{"compound": "ordered Sr₀.₅Ca₀.₅As", "space_group": "#187", "method": "PBEsol", "unit-cell volume [Å³]": 111.7, "number of atoms in the cell": 4}
{"compound": "MnRh", "space_group": "#51", "method": "MS-B86bl", "remark": "not the ground state; doubtful", "unit-cell volume [Å³]": 48.13, "number of formula units Z": 2, "volume per atom [Å³]": 12.03}
{"compound": "K₂S₃SbScTe", "space_group": "#6", "method": "r2SCAN", "unit-cell volume (8 atoms) [Å³]": 216.7}
{"compound": "NbO₅Ta", "space_group": "#107", "method": "PET-OMat-S (machine-learned potential)", "unit-cell volume [Å³]": 272.9, "number of formula units Z": 2}
{"compound": "AgAu4In", "space_group": "C2", "method": "r2SCAN", "unit-cell volume [Å³]": 217.3, "number of atoms in the cell": 12}
{"compound": "Ba₇Hf₄NNb₂O₁₈", "space_group": "#139", "method": "r2SCAN", "unit-cell volume [Å³]": 947.2, "number of atoms in the cell": 64, "volume per atom [Å³]": 14.80}
{"compound": "BiIn₅Se", "space_group": "#191", "method": "r²SCAN+rVV10", "unit-cell volume [Å³]": 194.9, "number of atoms in the cell": 7}
{"compound": "Ir₅V₃", "space_group": "#38", "method": "r2SCAN", "unit-cell volume [Å³]": 219.5, "number of formula units Z": 2}
{"compound": "defect chalcopyrite HgGa2Se4", "space_group": "I-4", "method": "r²SCAN+rVV10", "unit-cell volume (14 atoms) [Å³]": 357.1}
{"compound": "AsClCu₂", "space_group": "#99", "method": "rev-vdW-DF2", "unit-cell volume [Å³]": 75.28, "number of atoms in the cell": 4, "volume per atom [Å³]": 18.82}
{"compound": "GaHfRh₆", "space_group": "#123", "method": "rev-vdW-DF2", "unit-cell volume [Å³]": 117.1, "number of atoms in the cell": 8}
{"compound": "La₆S₂₂Sn₆V₅", "space_group": "#2", "method": "r²SCAN+D4", "unit-cell volume [Å³]": 858.4, "number of atoms in the cell": 39}